## AsIn (No. 123)
r²SCAN results
unit-cell volume: 47.21 Å³
number of atoms in the cell: 2

## ordered Na<sub>0.5</sub>Li<sub>0.5</sub>AgI<sub>2</sub> (No. 119)
r²SCAN results
unit cell volume: 474.7 Å³
number of atoms in the cell: 16

## P<sub>2</sub>RuSc<sub>6</sub> (No. 189)
HSE06 results
cell volume (Z = 1): 173.7 Å³
volume per atom: 19.30 Å³

## BaMn2As2 (I4/mmm)
r²SCAN results
unit-cell volume (Z = 2): 233.7 Å³
volume per atom: 23.37 Å³

## GeTi<sub>6</sub>Zn (No. 200)
r²SCAN results
cell volume: 127.8 Å³
number of formula units Z: 1

## Be5CN2 (I-4m2)
r²SCAN results
volume of the conventional unit cell (16 atoms): 109.1 Å³

## AcSrZn<sub>2</sub> (No. 225)
r²SCAN results
cell volume V (Z = 4): 470.9 Å³

## As<sub>3</sub>CuTi<sub>2</sub> (No. 115)
N12 results
volume of the unit cell: 91.13 Å³
number of atoms in the cell: 6

## Bi<sub>2</sub>OSr<sub>4</sub> (No. 139)
PBEsol results
cell volume (Z = 2): 429.4 Å³

## MnRh<sub>3</sub>Sc<sub>2</sub> (No. 164)
r²SCAN results
conventional cell volume: 94.34 Å³
number of formula units Z: 1

## Hg<sub>2</sub>Ru<sub>6</sub>Ta<sub>11</sub> (No. 139)
r²SCAN results
unit cell volume: 645.6 Å³
number of formula units Z: 2
volume per atom: 16.99 Å³

## CrAlCl6 (C2, #5)
r²SCAN results
unit cell volume (Z = 2): 374.9 Å³

## VZrCN (R-3m)
SevenNet-l3i5 (machine-learned potential) results
unit cell volume (hexagonal axes, 24 atoms): 257.3 Å³

## ordered Cs<sub>0.5</sub>K<sub>0.5</sub>MnN<sub>2</sub> (No. 216)
r²SCAN results
unit cell volume (32 atoms): 506.9 Å³

## CaScSi<sub>3</sub>Y<sub>3</sub> (No. 162)
PBEsol results
unit cell volume (Z = 2): 369.8 Å³

## Al<sub>2</sub>Nb<sub>2</sub>Ti (No. 127)
HSEsol+SOC results
volume of the conventional unit cell: 165.2 Å³
number of atoms in the cell: 10
volume per atom: 16.52 Å³